Simulation summary

According to r2SCAN+rVV10, SrCa₃N (P2₁/c, no. 14) has a volume of 32 Å³/atom.
According to MS-PBEl, Sr2AgAuO4 (C2/m) has a volume of 16 Å³/atom.
At the r2SCAN level, TaCoNiGa (F4̄3m, no. 216) shows a volume of 13 Å³/atom.
At the r2SCAN level, CoPt6Ni (P4/mmm) shows a volume of 14 Å³/atom.
At the r2SCAN level, MnFeRuSi (F-43m) shows a volume of 12 Å³/atom.
According to optB88-vdW, ZrTiTaGe₂ (Cmmm, no. 65) has a volume of 18 Å³/atom.
According to r2SCAN, Rb2CaP2O6 (R-3m) has a volume of 16 Å³/atom.
According to r2SCAN, SrLa3SbSe4 (P4/nmm) has a volume of 29 Å³/atom.